Calculated properties

Task: estimate the PBEsol result for hafnium titanate in P21/m.
Answer: conventional cell volume (12 atoms) 126.3 Å³

Task: estimate the r2SCAN+U result for Bi2CoFeO6 in P4mm.
Answer: cell volume V 132.1 Å³ and number of formula units Z 1